First-principles data

compound & symmetry & functional & result \\
\hline
GeSn7 & P-43m & SCAN & unit cell volume (8 atoms) 268.7 Å³; volume per atom 33.59 Å³ \\
niobium carbide (NbC) & P63/mmc & DFT (PBE) & unit cell volume 52.60 Å³; number of atoms in the cell 4; volume per atom 13.15 Å³ \\
GdCOB (Ca4GdO(BO3)3) & Cm & r2SCAN+D3 & unit cell volume (Z = 2) 445.3 Å³ \\
barium stannate (BaSnO3) & C2/c & DFT (r2SCAN) & unit cell volume 1194 Å³; number of atoms in the cell 60; volume per atom 19.90 Å³ \\
AsBa2F2Ge3 & P4mm & DFT (PBEsol) & unit cell volume 174.7 Å³; number of atoms in the cell 8 \\
AlNa3P2 & Ibam & r2SCAN+rVV10 & unit cell volume 525.8 Å³; number of formula units Z 4 \\
CoPtW2 & I4/mmm & r2SCAN+rVV10 & unit cell volume (Z = 2) 112.0 Å³ \\
MoSeTe & Pmn21 & PET-MAD-S 1.6+D3(BJ) (machine-learned potential) & unit cell volume 287.4 Å³; number of formula units Z 4; volume per atom 23.95 Å³ \\
NbSbSe4 & P2/c & r2SCAN+rVV10 & unit cell volume (Z = 2) 308.0 Å³ \\
BiIn2O8Ta & Cmmm & DFT (r2SCAN) & unit cell volume (24 atoms) 307.9 Å³ \\
CdMgSe3Zn & P1 & DFT (PBEsol) & unit cell volume (Z = 2) 305.0 Å³ \\
In2Te5 & I4/m & PET-OMAD-S+D3(BJ) (machine-learned potential) & unit cell volume (14 atoms) 429.3 Å³ \\
BaBe4O5 & C2/m & DFT (r2SCAN) & unit cell volume 186.4 Å³; number of formula units Z 2; volume per atom 9.320 Å³ \\
Cd3Zn3SSe5 & Cm & MACE-MPA-0 (machine-learned potential) & unit cell volume 629.9 Å³; number of atoms in the cell 24 \\
Ni3Sn4 & C2/m & DFT (r2SCAN) & unit cell volume 248.2 Å³; number of atoms in the cell 14 \\
La6ZnSnC2 & P4/mmm & DFT (PBEsol) & unit cell volume (Z = 1) 270.1 Å³; volume per atom 27.01 Å³ \\
BaPt2 & Fd-3m & rev-vdW-DF2 & unit cell volume 520.1 Å³; number of atoms in the cell 24 \\
Hf2Se5Te3 & Pm & hybrid DFT (HSE06) & unit cell volume 273.7 Å³; number of formula units Z 1; volume per atom 27.37 Å³ \\
Ge2SeTe & Pmn21 & rev-vdW-DF2 & unit cell volume 206.5 Å³; number of formula units Z 2; volume per atom 25.82 Å³ \\
B2Nb2Ru5Si & P4/mbm & DFT (r2SCAN) & unit cell volume (20 atoms) 249.8 Å³; volume per atom 12.49 Å³ \\
Li3Ca4Al2H9 & I4mm & DFT (r2SCAN) & unit cell volume 445.0 Å³; number of formula units Z 2 \\
GaLiMoOs & F-43m & DFT (PBEsol) & unit cell volume 216.7 Å³; number of formula units Z 4; volume per atom 13.54 Å³ \\
Ge6PbSnTe8 & Cm & PET-OMat-S (machine-learned potential) & unit cell volume 959.9 Å³; number of atoms in the cell 32; volume per atom 30.00 Å³ \\
InBC & P-6m2 & PET-OMat-S (machine-learned potential) & unit cell volume (3 atoms) 37.26 Å³; volume per atom 12.42 Å³ \\